DFT results

CaSi/Si(111) metal-semiconductor junction, with segregated Sn | DFT (r2SCAN) | interface energy: 0.56 J/m2
TiAl/AlAs(001) metal-semiconductor junction | DFT (r2SCAN) | interface energy: 0.640 J/m2